First-principles data

| Compound | Symmetry | Functional | Correction by AFQMC to the cohesive energy [eV per atom] |
|---|---|---|---|
| CdSb2O6 | P-31m, #162 | AFQMC on cohesion (against r2SCAN) | -0.03 |
| boric oxide | Fdd2, #43 | AFQMC on cohesion (against r2SCAN) | -0.10 |
| (H3O)F | Pnma | AFQMC on cohesion (against r2SCAN+rVV10) | -0.04 |
| AlAsO4 | I41md | AFQMC on cohesion (against r2SCAN) | 0.05 |
| LiBeP | P4/nmm, #129 | AFQMC on cohesion (against r2SCAN+rVV10) | -0.11 |